First-principles data

V2Fe3Ni4 in C2/m, #12 / r2SCAN meta-GGA / log moment slope with log volume 1.33 / hydrostatic bulk modulus 181 GPa
Sc2ZrO in P63/mmc, #194 / r2SCAN meta-GGA / log moment slope with log volume 0.93 / hydrostatic bulk modulus 106 GPa
PdPtF5 in C2/c / r2SCAN meta-GGA / log moment slope with log volume -0.05 / hydrostatic bulk modulus 49.7 GPa
CoIr4 in I4/m, #87 / r2SCAN meta-GGA / log moment slope with log volume 1.24 / hydrostatic bulk modulus 331 GPa
LuNi7O12 in Im-3, #204 / r2SCAN+U / log moment slope with log volume 1.44 / hydrostatic bulk modulus 210 GPa
Mn2VGe in P4/mmm / r2SCAN meta-GGA / log moment slope with log volume 1.04 / hydrostatic bulk modulus 92.9 GPa
Cr2FeIrN in Pmm2, #25 / r2SCAN meta-GGA / log moment slope with log volume 1.27 / hydrostatic bulk modulus 190 GPa
FeNiPd6 in P4/mmm, #123 / r2SCAN meta-GGA / log moment slope with log volume 0.41 / hydrostatic bulk modulus 178 GPa